Simulation summary

r2SCAN meta-GGA predicts that rhombohedral Li4Tb3BiS8 (No. 166) has a mh (∥ ab) of 0.61 m₀ and a c-axis hole effective mass of 1.2 m₀.

r2SCAN+rVV10 shifted to the HSE06 gap gives C10H18O4Pb (P-1) a photon energy at which the direct absorption coefficient reaches 1 μm⁻¹ of 5.77 eV, a theoretical absorption onset energy minus bandgap of 0.20 eV, a photon energy at which the direct absorption coefficient reaches 10 μm⁻¹ of 5.93 eV, a direct-transition absorption coefficient α(589 nm) of 0.00 per μm and an ideal solar cell efficiency for a 0.5 μm thick absorber with direct absorption only of 0.0 %.

r2SCAN meta-GGA gives tetragonal Sr2Au3ZnAl4 (No. 115) a density of states at the Fermi energy of 0.41 per eV per atom.

r2SCAN + spin-orbit coupling predicts that CB electrons in monoclinic AgGaOS (No. 14) has a maximum PF/τ at 900 K with a Seebeck coefficient of at least 100 μV/K in magnitude of 12 ×10¹⁰ W/(m K² s).

r2SCAN meta-GGA predicts that tetragonal ScGeTaO6 (No. 102) has a Sc-projected mean phonon frequency of 283 cm^-1, a Ge-projected mean phonon frequency of 267 cm^-1, a Ta-projected mean phonon frequency of 176 cm^-1 and an O-projected mean phonon frequency of 470 cm^-1.

HSE06 + spin-orbit coupling gives CB electrons in tetragonal KNaMoO2F4 (No. 129) (remark: The electrons are so heavy that they may hop rather than move in bands, which the calculation assumes) a (S²σ/τ)_max at room temperature of 7.4 ×10¹⁰ W/(m K² s), a (S²σ/τ)_max at T = 600 K of 5.9 ×10¹⁰ W/(m K² s) and a (S²σ/τ)_max at T = 900 K of 4.4 ×10¹⁰ W/(m K² s).

r2SCAN+rVV10 with HSE06 band edges gives a Mo-site vacancy (VMo) in 3R-MoSeS (remark: further charges may be stable) a zero-phonon line for hole capture in charge state -2 of 0.73 eV, a reorganisation energy λ for hole capture by a centre of charge -2 of 0.06 eV, a vertical emission energy for radiative hole capture by the -2 state of 0.67 eV and an emission bandwidth at room temperature for hole capture by a center of charge -2 of 0.13 eV.

r2SCAN meta-GGA gives monoclinic FeRh2Se4 (No. 12) a stiffness coefficient c46 of 3.7 GPa.